Calculated properties

[MACE-MPA-0 (machine-learned potential)] Ba2 Nb1 O6 Ti1 (P4/mmm): volume of the unit cell (Z = 1) = 137.8 Å³, volume per atom = 13.78 Å³
[PBEsol] BaSrHg4 (F-43m): unit cell volume = 670.9 Å³, number of atoms in the cell = 24
[MACE-MPA-0 (machine-learned potential)] C3 Si1 Ti1 W1 (P3m1): unit cell volume = 71.67 Å³, number of atoms in the cell = 6, volume per atom = 11.94 Å³
[r2SCAN+rVV10] rock-salt MgS (Fm-3m): unit cell volume = 139.8 Å³, number of atoms in the cell = 8, volume per atom = 17.47 Å³
[r2SCAN+rVV10] Ba3 Lu4 O9 (R-3): conventional cell volume (hexagonal axes, 48 atoms) = 767.0 Å³
[r2SCAN] In2Ga5P7 (R3m): volume of the conventional unit cell (hexagonal axes, Z = 3) = 913.8 Å³
[r2SCAN+U] Bi1 O6 Sb1 V1 (C2/c): cell volume V = 464.4 Å³, number of formula units Z = 4, volume per atom = 12.90 Å³
[r2SCAN] alpha-BaZrP₂O₈ (C2/m): unit-cell volume (Z = 2) = 360.7 Å³, volume per atom = 15.03 Å³